First-principles data

compound	symmetry	system	method	remark	result
ScCa2TaO6	P4/mmm	-	DFT (PBEsol)	-	formation energy -3.11 eV/atom
Ba2LuZrO6	C2/m	-	DFT (PBEsol)	-	mean distance from the Lu site to its 6 nearest neighbours 2.168 Å
Li2CaSn	Fm-3m	-	r2SCAN meta-GGA	-	nearest neighbours (Li–Ca) 3.00 Å; nearest neighbours (Li–Sn) 3.00 Å
Ca7Ru2O12	R32	-	HSE06 hybrid DFT	-	net magnetic moment 0.00 μB/atom
Sc2AuN	Cmcm	-	r2SCAN meta-GGA	-	interband ε2 (0.5 eV) 42; interband ε2 (0.75 eV) 24; interband ε2 (1 eV) 20; interband ε2 (1.25 eV) 13; interband ε2 (1.5 eV) 11; interband ε2 (2 eV) 9.2
Pu2Rh3Ga	R-3m	-	r2SCAN meta-GGA	-	states at Fermi level with spin-orbit coupling 1.20 per eV per atom
Be(0001) on TiSi2(001) (C54 structure)	-	-	r2SCAN+rVV10	-	spacing 1.94 Å
Cu2HgGeSe2S2	Fmm2	electrons	HSE06 + spin-orbit coupling	-	Seebeck coefficient at 600 K (doping 1e+18 per cm³) -317 μV/K; Seebeck coefficient at 600 K (doping 1e+19 per cm³) -144 μV/K; Seebeck coefficient at 600 K (doping 1e+20 per cm³) -67 μV/K
Co6Sn2B	Fm-3m	-	r2SCAN meta-GGA	-	computed band gap 0.00 eV
La6AgSe5	C2/m	-	r2SCAN+rVV10	-	colour CIELAB (L*) 56; colour CIELAB (a*) 31; colour CIELAB (b*) -2; colour CIELAB (C*) 31
In2Bi	P63/mmc	-	LDA (VWN)	-	computed band gap 0.00 eV
LiBaP	P63/mmc	conduction electrons	r2SCAN + spin-orbit coupling	-	Seebeck coefficient at 600 K (doping 1e+18 per cm³) -633 μV/K; Seebeck coefficient at 600 K (doping 1e+19 per cm³) -435 μV/K; Seebeck coefficient at 600 K (doping 1e+20 per cm³) -244 μV/K; Seebeck coefficient at 600 K (doping 1e+21 per cm³) -94 μV/K
Sc2Sn3	Fdd2	-	r2SCAN meta-GGA	-	nearest neighbours (Sc–Sn) 2.97 Å
LiCdCoF6	C2/c	-	r2SCAN+U	-	field gradient Vzz (Co) 23.9 ×10²¹ V/m²; field gradient's asymmetry (Co) 0.11; quadrupole coupling size (Co) 243 MHz; highest NQR line (Co) 52.0 MHz
CdIn2GeN4(001) surface	I-42m	-	r2SCAN meta-GGA	may be polar	surface energy 1.90 J/m2
C17H14O7	P-1	-	HSE06 hybrid DFT	-	computed band gap 2.69 eV